Computed values

We ran r2SCAN+rVV10 on C4H7NO4 (space group P21) and found that its unit-cell volume (Z = 2) is 253.1 Å³ and its volume per atom is 7.910 Å³.
We ran r²SCAN on tetragonal GeS2 (space group I-42d) and found that its volume of the unit cell is 2315 Å³ and its number of atoms in the cell is 48.
When monoclinic Mo3Mn3IrAu (space group Pm) is calculated with LDA, the volume of the unit cell (8 atoms) is 106.6 Å³.
When monoclinic Ag3Zn3Al2 (space group C2/m) is calculated with r²SCAN, the unit cell volume (Z = 2) is 255.5 Å³.
When triclinic SrS4O13 (space group P1) is calculated with r2SCAN+rVV10, the volume of the conventional unit cell is 256.1 Å³ and the number of atoms in the cell is 18.
When tetragonal Hf3ZrO8 (space group P-42m) is calculated with PBEsol, the unit cell volume is 130.4 Å³ and the number of formula units Z is 1.
We ran PBEsol on orthorhombic VNbO4 (space group Cmmm) and found that its unit cell volume is 129.2 Å³ and its number of formula units Z is 2.
When rhombohedral LaYO3 (space group R-3) is calculated with HSE06, the conventional cell volume (hexagonal axes, 30 atoms) is 478.9 Å³.
We ran PBE+U on monoclinic Eu2Cr2MoSi4 (space group P21/c) and found that its conventional cell volume is 313.4 Å³ and its number of atoms in the cell is 18.
We ran r²SCAN on orthorhombic Zr2MoN3 (space group Cmcm) and found that its unit cell volume (24 atoms) is 270.5 Å³.
We ran PBEsol on tetragonal ThAsSe (space group P4/nmm) and found that its volume of the unit cell is 140.3 Å³ and its number of atoms in the cell is 6.
When tetragonal Gd2YAg2Al (space group I4mm) is calculated with SevenNet-0 (machine-learned potential), the unit cell volume (Z = 4) is 591.8 Å³ and the volume per atom is 24.66 Å³.
When rhombohedral YCuO3 (space group R-3c) is calculated with r²SCAN, the unit cell volume (hexagonal axes, 30 atoms) is 319.3 Å³.
We ran r²SCAN on TiMo3B8 (space group P-6m2) and found that its unit cell volume is 109.0 Å³ and its number of formula units Z is 1.
When monoclinic La2VCrO6 (space group P21/c) is calculated with PBE+U, the unit cell volume is 248.8 Å³ and the number of atoms in the cell is 20.
We ran r²SCAN on tetragonal CaMo2Al4H (space group I4/mmm) and found that its unit-cell volume (16 atoms) is 245.4 Å³.
We ran r²SCAN on orthorhombic inverse perovskite Sr3SiO and found that its cell volume V (20 atoms) is 513.4 Å³.
We ran r²SCAN on RbYMgF6 (space group F-43m) and found that its cell volume is 583.6 Å³ and its number of formula units Z is 4.
We ran r2SCAN+U on Cs3FeMo2(SO4)6 (space group P-3) and found that its conventional cell volume is 567.7 Å³, its number of atoms in the cell is 36 and its volume per atom is 15.77 Å³.
When BiSb2AsSeTe5 (space group Cm) is calculated with r2SCAN+D3(BJ), the unit-cell volume (20 atoms) is 626.7 Å³.
When trigonal Sn2HfS2Se4 (space group P3m1) is calculated with rVV10, the conventional cell volume is 230.6 Å³ and the number of atoms in the cell is 9.
When hexagonal Mg2PtBe (space group P63/mmc) is calculated with r²SCAN, the cell volume V is 129.2 Å³ and the number of atoms in the cell is 8.
When monoclinic Li4Ca3Si2N6 (space group C2/m) is calculated with r²SCAN, the unit-cell volume is 333.0 Å³, the number of formula units Z is 2 and the volume per atom is 11.10 Å³.
When ordered Hf0.5Zr0.5O2 (space group Cmmm) is calculated with r²SCAN, the unit cell volume (12 atoms) is 152.6 Å³.